Computed values

compound; space group; method; computed Eg^dir [eV]; computed Eg (with SOC) [eV]
triclinic C18H16BrN; P-1, triclinic; hybrid DFT (HSE06); 3.98; 3.93